We ran r²SCAN on YZr3N4 in Pm-3m, #221 and found that its nearest neighbours (Y–N) is 2.33 Å and its nearest neighbours (Zr–N) is 2.33 Å. We ran r2SCAN+U on HfTiF6 in R-3m and found that its nearest neighbours (Hf–F) is 2.00 Å and its nearest neighbours (Ti–F) is 2.12 Å. We ran r²SCAN on HfNi8 in I4/mmm, #139 and found that its nearest neighbours (Ni–Ni) is 2.43 Å and its nearest neighbours (Hf–Ni) is 2.58 Å. When CeAg2I8 in C2/m is calculated with r2SCAN+rVV10, the nearest neighbours (I–I) is 2.74 Å, the nearest neighbours (Ag–I) is 2.75 Å and the nearest neighbours (Ce–I) is 3.02 Å. We ran r2SCAN+rVV10 on C13H12N2O2 in P-1, #2 and found that its nearest neighbours (C–H) is 1.08 Å, its nearest neighbours (C–N) is 1.16 Å, its nearest neighbours (C–C) is 1.33 Å and its nearest neighbours (C–O) is 1.41 Å. When BiUTe in P4/nmm, #129 is calculated with r2SCAN+rVV10, the nearest neighbours (Bi–Bi) is 3.13 Å and the nearest neighbours (U–Te) is 3.24 Å. When Li2BiPaO6 in R-3, #148 is calculated with r²SCAN, the nearest neighbours (Li–O) is 1.95 Å, the nearest neighbours (Bi–O) is 2.10 Å and the nearest neighbours (Pa–O) is 2.18 Å. We ran r2SCAN+U on Ba3CoTa2O9 in P-3m1 and found that its nearest neighbours (Ta–O) is 1.93 Å, its nearest neighbours (Co–O) is 2.13 Å and its nearest neighbours (Ba–O) is 2.88 Å. When MnTi2O5 in Cmcm, #63 is calculated with r2SCAN+U, the nearest neighbours (Ti–O) is 1.81 Å and the nearest neighbours (Mn–O) is 2.04 Å. When Ir3Ge2P2 in P21/c, #14 is calculated with r²SCAN, the nearest neighbours (Ir–P) is 2.27 Å and the nearest neighbours (Ir–Ge) is 2.48 Å. We ran r²SCAN on Ta2Nb5Au in I4/mmm and found that its nearest neighbours (Nb–Au) is 2.85 Å, its nearest neighbours (Nb–Nb) is 2.85 Å and its nearest neighbours (Ta–Nb) is 2.85 Å. We ran r²SCAN on Zr4InSiC2 in P-6m2, #187 and found that its nearest neighbours (Zr–C) is 2.29 Å, its nearest neighbours (Zr–Si) is 2.86 Å and its nearest neighbours (Zr–In) is 3.17 Å. When NaSr2BiS4 in Imma, #74 is calculated with r2SCAN+rVV10, the nearest neighbours (Bi–S) is 2.83 Å, the nearest neighbours (Na–S) is 2.87 Å and the nearest neighbours (Sr–S) is 2.95 Å. When Ti3Cu2Al4 in C2/m, #12 is calculated with r²SCAN, the nearest neighbours (Cu–Al) is 2.39 Å, the nearest neighbours (Ti–Cu) is 2.74 Å and the nearest neighbours (Ti–Al) is 2.78 Å. When Sr4InSi in C2/c, #15 is calculated with r²SCAN, the nearest neighbours (Sr–Si) is 3.16 Å and the nearest neighbours (Sr–In) is 3.49 Å. We ran r²SCAN on HoIrIn in P-62m, #189 and found that its nearest neighbours (Ir–In) is 2.74 Å and its nearest neighbours (Ho–Ir) is 2.99 Å. When C4H5ErN2O7S in P21/c, #14 is calculated with r2SCAN+rVV10, the nearest neighbours (O–H) is 0.98 Å, the nearest neighbours (N–H) is 1.01 Å, the nearest neighbours (C–H) is 1.07 Å, the nearest neighbours (C–O) is 1.26 Å, the nearest neighbours (C–N) is 1.31 Å and the nearest neighbours (C–C) is 1.37 Å. When CrAu6Zn in P4/mmm is calculated with r²SCAN, the nearest neighbours (Au–Au) is 2.87 Å, the nearest neighbours (Au–Zn) is 2.87 Å and the nearest neighbours (Cr–Au) is 2.87 Å. When K3RuBr6 in P21/c, #14 is calculated with r2SCAN+rVV10, the nearest neighbours (Ru–Br) is 2.52 Å and the nearest neighbours (K–Br) is 3.13 Å. When Ti3GeN2 in P63/mmc is calculated with r²SCAN, the nearest neighbours (Ti–N) is 2.09 Å and the nearest neighbours (Ti–Ge) is 2.70 Å. We ran r2SCAN+rVV10 on La3AuO in Cmcm, #63 and found that its nearest neighbours (La–O) is 2.60 Å and its nearest neighbours (La–Au) is 3.13 Å. We ran r2SCAN+rVV10 on HgZn2In2I6 in P-1, #2 and found that its nearest neighbours (Zn–I) is 2.56 Å and its nearest neighbours (Hg–In) is 3.07 Å. When C2H5ClCuO4 in P21/c, #14 is calculated with r2SCAN+rVV10, the nearest neighbours (H–O) is 0.98 Å, the nearest neighbours (H–C) is 1.09 Å, the nearest neighbours (C–O) is 1.25 Å, the nearest neighbours (Cu–O) is 1.93 Å and the nearest neighbours (H–Cl) is 2.06 Å. We ran r2SCAN+U+rVV10 on NiNCl2 in C2/m, #12 and found that its nearest neighbours (N–N) is 1.09 Å and its nearest neighbours (Ni–Cl) is 2.40 Å. When HfNiSi2 in Immm, #71 is calculated with r²SCAN, the nearest neighbours (Si–Si) is 2.30 Å, the nearest neighbours (Ni–Si) is 2.32 Å and the nearest neighbours (Hf–Si) is 2.65 Å. When PbZr3O4F6 in Fm-3m, #225 is calculated with r²SCAN, the nearest neighbours (Zr–O) is 2.14 Å, the nearest neighbours (Zr–F) is 2.18 Å and the nearest neighbours (Pb–O) is 2.54 Å. When SeF in P1, #1 is calculated with r2SCAN+rVV10, the nearest neighbours (Se–F) is 1.82 Å and the nearest neighbours (Se–Se) is 2.27 Å. We ran r2SCAN+U on RbNiVO4 in R-3 and found that its nearest neighbours (V–O) is 1.69 Å, its nearest neighbours (Ni–O) is 2.06 Å and its nearest neighbours (Rb–O) is 2.90 Å. We ran r2SCAN+U on BaFe4O7 in P63/m, #176 and found that its nearest neighbours (Fe–O) is 1.86 Å and its nearest neighbours (Ba–O) is 2.85 Å. When Y3InN2 in P63/mmc, #194 is calculated with r²SCAN, the nearest neighbours (Y–N) is 2.39 Å and the nearest neighbours (Y–In) is 3.32 Å. We ran r²SCAN on La2Au3 in I4/mmm, #139 and found that its nearest neighbours (La–Au) is 3.13 Å. When Y3Ir4Sn4 in Immm, #71 is calculated with r²SCAN, the nearest neighbours (Ir–Sn) is 2.57 Å, the nearest neighbours (Y–Sn) is 3.16 Å and the nearest neighbours (Y–Ir) is 3.22 Å.